DFT results

In2Ga2SSe3 in P3m1, trigonal by PBE+D3(BJ) -> unit cell volume (8 atoms) 208.5 Å³, volume per atom 26.06 Å³
SnGe2C4Si in I-4, tetragonal by GFN1-xTB (tight binding) -> unit cell volume 195.5 Å³, number of formula units Z 2